DFT results

formula & symmetry & system & method & remark & result \\
\hline
ScInN2 & R3m & -1% biaxial strain in the (0001) plane & PET-MAD-S 1.6+D3(BJ) (machine-learned potential) & - & cell volume per atom 15 Å³ per atom \\
Ca$_2$MgO$_3$ & #164 & Ca antisite on the Mg site, in the growth environment that most promotes this defect & r2SCAN with HSE06 band edges & - & formation energy with the Fermi level at midgap 0.02 eV \\
AgPbScF$_6$ & #163 & - & DFT (r2SCAN) & - & m$_e$* (∥ ab) 0.76 mₑ; electron effective mass along c 0.93 mₑ \\
LiZnN (lithium zinc nitride) & #216 & conduction electrons & HSE06 with spin–orbit coupling & - & peak τ-scaled power factor σS²/τ at 300 K 1.7 ×10¹⁰ W/(m K² s); peak τ-scaled power factor σS²/τ at 600 K 4.8 ×10¹⁰ W/(m K² s); peak τ-scaled power factor σS²/τ at 900 K 8.6 ×10¹⁰ W/(m K² s) \\
NbCoNiSi$_2$ & #22 & - & hybrid DFT (HSE06) & doubtful & largest normal-mode wavenumber at the simulation cell's Brillouin-zone center 551.2 cm⁻¹; NbNi$_2$Si$_2$–NbCo$_2$Si$_2$ mixing energy (I4/mmm endmembers as reference) -36.55 meV atom⁻¹ \\
CsCaMn$_2$Br$_8$ & #147 & - & r2SCAN+U+rVV10 & - & cell volume per atom 33 Å³ per atom \\
Mg$_2$CdHgSe$_4$ & #8 & - & DFT (r2SCAN) & - & average electron effective mass 0.15 mₑ \\
ZrRhGe$_2$ & #55 & - & DFT (r2SCAN) & - & bare plasma frequency ω$_{pl}$ 2.02 eV; Fermi velocity v$_F$ (rms) 2.07 ×10⁵ m/s; figure of merit ρ$_{0λ}$ 27.0 ×10⁻¹⁶ Ω m²; lowest Drude plasma frequency 1.61 eV; ω$_p$,max 2.29 eV; electrical resistivity times electron mean free path (ρ·λ) for transport along the best axis 23.2 ×10⁻¹⁶ Ω m² \\